Calculated properties

Compound, Space group, Theory, Remark, Result, experiment
hexagonal tantalum monophosphide (TaP), P-6m2, DFT (r2SCAN), -, energy above hull (E_hull) 5 meV/atom; cohesive energy 6.69 eV/atom; DOS(EF) 0.14 per eV per atom; bare linear specific-heat coefficient γb 0.68 mJ/(mol K²); D_calc 11.15 g/cm^3; formation enthalpy with spin-orbit coupling -1.022 eV/atom, TaP (α): density 11.04 g/cm³ (X-ray)
amorphous La0.29Hf0.26Al0.24Zr0.21O1.58N0.1, -, r²SCAN+rVV10, a learned potential made the glass, vibrational entropy at 300 K 2.43 k_B per atom; vibrational zero-point energy 67.7 meV/atom, -